{"formula": "Rb3SeF", "sg": "Pm-3m", "xc": "r2SCAN+rVV10", "total spin moment [μB per formula unit]": 0.00}
{"formula": "NbV2", "sg": "P63/mmc", "xc": "DFT-r2SCAN", "total spin moment [μB per formula unit]": 0.00}
{"formula": "Zn3SeS2", "sg": "Cc", "xc": "r2SCAN+rVV10", "total spin moment [μB per formula unit]": 0.00}
{"formula": "CsHfIO6", "sg": "P4122", "xc": "r2SCAN+rVV10", "total spin moment [μB per formula unit]": 0.00}
{"formula": "Li2MoO4", "sg": "I-4", "xc": "DFT-r2SCAN", "total spin moment [μB per formula unit]": 0.00}
{"formula": "CaCo2O3", "sg": "Cmmm", "xc": "r2SCAN+rVV10", "remark": "another spin order may be lower", "total spin moment [μB per formula unit]": 3.58}
{"formula": "Co5PdGe3", "sg": "Amm2", "xc": "DFT-HSE06", "remark": "another spin order may be lower", "total spin moment [μB per formula unit]": 7.51}
{"formula": "Cs2NaEuBr6", "sg": "Fm-3m", "xc": "r2SCAN+rVV10", "remark": "the magnetic order is undecided", "total spin moment [μB per formula unit]": 0.00}
{"formula": "ZnCuSn2O6", "sg": "R3", "xc": "revTPSS", "remark": "another spin order may be lower", "total spin moment [μB per formula unit]": 1.0}
{"formula": "HfTa9O25", "sg": "P-1", "xc": "DFT-r2SCAN", "remark": "the magnetic order is undecided", "total spin moment [μB per formula unit]": 1.00}
{"formula": "MnPtO4", "sg": "P-1", "xc": "TASK", "total spin moment [μB per formula unit]": 0.00}
{"formula": "LaGa2P3", "sg": "P3m1", "xc": "r2SCAN+rVV10", "total spin moment [μB per formula unit]": 0.1}
{"formula": "C22H18CuLu2N2O18", "sg": "P-1", "xc": "r2SCAN+rVV10", "total spin moment [μB per formula unit]": 1.00}
{"formula": "GdIn7TeSe19", "sg": "P21", "xc": "r2SCAN+rVV10", "remark": "the magnetic order is undecided", "total spin moment [μB per formula unit]": 7.0}
{"formula": "Pr3Sm2Ge3", "sg": "I4cm", "xc": "DFT-r2SCAN", "remark": "4f moments left out; the magnetic order is undecided", "total spin moment [μB per formula unit]": 2.46}
{"formula": "Pd5B", "sg": "C2/m", "xc": "DFT-r2SCAN", "total spin moment [μB per formula unit]": 0.00}
{"formula": "Ti4NiBi2", "sg": "I4/mcm", "xc": "r2SCAN+rVV10", "total spin moment [μB per formula unit]": 0.00}
{"formula": "KZrSe2", "sg": "P63/mmc", "xc": "r2SCAN+rVV10", "remark": "the magnetic order is undecided", "total spin moment [μB per formula unit]": 0.47}
{"formula": "SrFe2O5", "sg": "Pbam", "xc": "r2SCAN+U", "total spin moment [μB per formula unit]": 0.00}
{"formula": "LiTa6C6F2", "sg": "P-4m2", "xc": "DFT-r2SCAN", "total spin moment [μB per formula unit]": 0.00}
{"formula": "Hf3SbN", "sg": "Cmcm", "xc": "DFT-r2SCAN", "total spin moment [μB per formula unit]": 0.00}
{"formula": "Zr4NbAl3", "sg": "C2/m", "xc": "DFT-r2SCAN", "total spin moment [μB per formula unit]": 0.00}
{"formula": "Hf4AlC2", "sg": "Cmcm", "xc": "r2SCAN+rVV10", "total spin moment [μB per formula unit]": 0.00}
{"formula": "LiAgCuCl4", "sg": "Imma", "xc": "DFT-r2SCAN", "total spin moment [μB per formula unit]": 0.00}